DFT results

Formula, Space group, Case, Theory, Result
rhombohedral Al5NAs2Sb2, R3m, -, r2SCAN, electronic DOS in a window of about ±0.2 eV centered on the Fermi energy 0.090 states/eV per atom
tetragonal SrNiGe3, I4mm, -, PBEsol, electronic DOS in a window of about ±0.2 eV centered on the Fermi energy 0.330 states/eV per atom; isotropic shear modulus μ (Hill approximation) 45.29 GPa; Hill Young's modulus EH 115.4 GPa; elastic stiffness c11 134.1 GPa; elastic stiffness c12 60.03 GPa; elastic stiffness c13 59.01 GPa
tetragonal Cu3GaS4, I-42m, -, r2SCAN, electronic DOS in a window of about ±0.2 eV centered on the Fermi energy 0.658 states/eV per atom
Ti3SiO, Cmcm, -, PBEsol, electronic DOS in a window of about ±0.2 eV centered on the Fermi energy 0.483 states/eV per atom
tetragonal ScTiAu2, P4/mmm, -, r2SCAN, electronic DOS in a window of about ±0.2 eV centered on the Fermi energy 0.678 states/eV per atom; Fermi-surface average of vF 4.620 10⁵ m/s; spin polarization around the Fermi energy 14.53 %; largest on-site spin moment 1.100 μ_B; intraband plasma frequency ωp (isotropic average) 5.194 eV; Drude plasma frequency for light polarized in the basal plane 4.971 eV
TiWN2, P3m1, +0.8% uniaxial strain along [1-100], LAK, electronic DOS in a window of about ±0.2 eV centered on the Fermi energy 0.572 states/eV per atom
trigonal Ru2Ga2Ge, P-3m1, in the unit cell of Co2Ga2Ge, PBEsol, electronic DOS in a window of about ±0.2 eV centered on the Fermi energy 0.406 states/eV per atom
rhombohedral YNiCuZn, R3m, -, PBEsol, electronic DOS in a window of about ±0.2 eV centered on the Fermi energy 0.564 states/eV per atom; Fermi-surface average of vF 5.155 10⁵ m/s; isotropic shear modulus μ (Hill approximation) 39.46 GPa; Hill Young's modulus EH 103.8 GPa; elastic stiffness c11 182.5 GPa; elastic stiffness c12 84.17 GPa
tetragonal Au3Cd, I4/mmm, +1% strain applied along the [110] axis, r2SCAN, electronic DOS in a window of about ±0.2 eV centered on the Fermi energy 0.275 states/eV per atom; Fermi-surface average of vF 13.93 10⁵ m/s; total energy per atom referenced to zero strain 0.413 meV/atom; applied uniaxial stress (σ > 0 for tension) 0.606 GPa
monoclinic Ta2MoCO2, Pm, -, r2SCAN, electronic DOS in a window of about ±0.2 eV centered on the Fermi energy 0.476 states/eV per atom; intraband plasma frequency ωp (isotropic average) 3.317 eV; direction-averaged ρλ 15.75 10⁻¹⁶ Ω m²
PtB (platinum monoboride), -, "slab model of the (100) surface, thickness of about 8 Å, with substitution of the outermost Pt by Co", PBEsol, electronic DOS in a window of about ±0.2 eV centered on the Fermi energy 0.577 states/eV per atom; spin polarization around the Fermi energy -37.36 %; largest on-site spin moment 1.165 μ_B
InTe, Fm-3m, +2.4% biaxial strain in the (111) plane, r2SCAN, electronic DOS in a window of about ±0.2 eV centered on the Fermi energy 0.491 states/eV per atom; Fermi-surface average of vF 9.141 10⁵ m/s; mean in-plane stress σ∥ (positive = tensile) 1.437 GPa
rhombohedral CuNiO2, R-3m, -, vdW-DF-C09, electronic DOS in a window of about ±0.2 eV centered on the Fermi energy 0.557 states/eV per atom; Fermi-surface average of vF 2.162 10⁵ m/s; spin polarization around the Fermi energy 78.71 %; largest on-site spin moment 0.758 μ_B
W4NbC5, Amm2, -, r2SCAN, electronic DOS in a window of about ±0.2 eV centered on the Fermi energy 0.325 states/eV per atom
trigonal Pt2Se3Te, P3m1, +2% strain applied along the [1-100] axis, r²SCAN+rVV10, electronic DOS in a window of about ±0.2 eV centered on the Fermi energy 0.271 states/eV per atom
tetragonal MgLaRhGe2 (100), I-4m2, thickness t = 6.2 Å, optB88-vdW, electronic DOS in a window of about ±0.2 eV centered on the Fermi energy 0.732 states/eV per atom